First-principles data

RuZr9 [P4/m]
functional: r²SCAN
mean imaginary relative permittivity ε″ due to interband transitions in the 800–2500 nm range: 47.9
⟨σ_abs⟩/V over the 700–1350 nm band for a small sphere in H₂O: 5.0 μm² per μm³
⟨σ_abs⟩/V over the 400–700 nm band for a small sphere in H₂O: 14.5 μm² per μm³

CoZrScSi2 [C2/m]
functional: r²SCAN
mean imaginary relative permittivity ε″ due to interband transitions in the 800–2500 nm range: 28.4
⟨σ_abs⟩/V over the 700–1350 nm band for a small sphere in H₂O: 5.3 μm² per μm³
⟨σ_abs⟩/V over the 400–700 nm band for a small sphere in H₂O: 13.8 μm² per μm³